First-principles data

Within PBE+D3(BJ), trigonal Ge4S7Se in #156 is found to have a volume of the unit cell of 236.5 Å³, a number of formula units Z of 1 and a volume per atom of 19.71 Å³.
Within DFT-LDA, orthorhombic AlCu3 in #47 is found to have a volume of the unit cell of 46.35 Å³ and a number of formula units Z of 1.
Within DFT (PBEsol), trigonal Al2B2P3As in #156 is found to have a unit cell volume of 129.7 Å³ and a number of formula units Z of 1.
hexagonal PdSe in #194 was studied in r2SCAN meta-GGA, where its cell volume V equals 73.65 Å³, its number of formula units Z equals 2 and its volume per atom equals 18.41 Å³.
Within MACE-MPA-0 (machine-learned potential), tetragonal Cd2SeTe in #115 is found to have a unit cell volume of 133.4 Å³ and a number of atoms in the cell of 4.
orthorhombic Au2SO4 in #70 was studied in MACE-MPA-0+D3(BJ) (machine-learned potential), where its cell volume V equals 943.6 Å³, its number of atoms in the cell equals 56 and its volume per atom equals 16.85 Å³.
Within DFT-LDA, GaAl4N2Sb3 in I-4m2 is found to have a unit cell volume of 380.2 Å³ and a number of atoms in the cell of 20.
Within GFN1-xTB (tight binding), monoclinic SnGeSi6 in #8 is found to have a unit cell volume (16 atoms) of 371.0 Å³.
Within rSCAN, Rb2SeCl4Br2 in I4/mmm is found to have a unit cell volume (Z = 2) of 538.8 Å³.
monoclinic Ru2GaP in #4 was studied in MACE-MPA-0 (machine-learned potential), where its conventional cell volume (8 atoms) equals 110.1 Å³.
GdCo4B4 in P42/n was studied in r2SCAN meta-GGA, where its unit cell volume (Z = 2) equals 181.4 Å³.
Mg2In in P-62m was studied in r2SCAN meta-GGA, where its unit cell volume (9 atoms) equals 203.7 Å³ and its volume per atom equals 22.63 Å³.
Within DFT (PBE), wurtzite BP is found to have a cell volume (4 atoms) of 47.07 Å³.
Within CHGNet 0.3.0+D3(BJ) (machine-learned potential), delta-GaSe is found to have a cell volume (Z = 8) of 381.3 Å³.
Within r2SCAN meta-GGA, monoclinic ZrMn5Al7 in #8 is found to have a unit cell volume of 387.9 Å³, a number of atoms in the cell of 26 and a volume per atom of 14.92 Å³.
Mn3Co2IrSi6 in C2/m was studied in HSE12s, where its unit cell volume (Z = 2) equals 255.2 Å³ and its volume per atom equals 10.63 Å³.